Ni3P (No. 82) / r2SCAN+Gutzwiller / DFT+Gutzwiller mass renormalization: 1.12 / T-linear electronic heat capacity coefficient per formula unit within the Gutzwiller approximation (GA): 4.4 mJ/(mol K²) / RMS local magnetic moment along one axis on the most magnetic site (Gutzwiller approximation): 0.99 μB; vs experiment: Sommerfeld coefficient = 5.76 mJ/(mol K²) (single crystal)